First-principles data

SrIrAs (P2$_{1}$3, cubic); r²SCAN; net spin moment 0.00 μ_B/atom
Co3Pt6Ni2Pd (P-1); GGA-PBEsol; net spin moment 0.77 μ_B/atom
Sc$_{2}$GeS$_{5}$ (Pmm2, orthorhombic); r2SCAN+rVV10; net spin moment 0.00 μ_B/atom